{"formula": "NbIr", "sg": "Pmma", "xc": "DFT (r2SCAN)", "unit cell volume (12 atoms) [Å³]": 190.3}
{"formula": "FeCoB2", "sg": "Pmn21", "xc": "SevenNet-0 (machine-learned potential)", "unit cell volume [Å³]": 62.56, "number of formula units Z": 2}
{"formula": "FrAuI2Cl", "sg": "I4/mmm", "xc": "hybrid DFT (HSE06)", "unit cell volume [Å³]": 831.0, "number of atoms in the cell": 20}
{"formula": "TiRh2", "sg": "Cmmm", "xc": "r²SCAN+SOC", "unit cell volume (12 atoms) [Å³]": 170.8}
{"formula": "Zn4SeS3", "sg": "P-43m", "xc": "DFT (r2SCAN)", "unit cell volume [Å³]": 162.5, "number of formula units Z": 1}
{"formula": "NaCeP2Se6", "sg": "P21/c", "xc": "revPBE+D3", "unit cell volume (40 atoms) [Å³]": 952.4}
{"formula": "MgFe3Cu2Al4", "sg": "P4/mmm", "xc": "rev-vdW-DF2", "unit cell volume [Å³]": 126.4, "number of atoms in the cell": 10, "volume per atom [Å³]": 12.64}
{"formula": "strontium sulphate (SrSO4)", "sg": "P21/c", "xc": "DFT (r2SCAN)", "unit cell volume (24 atoms) [Å³]": 319.0}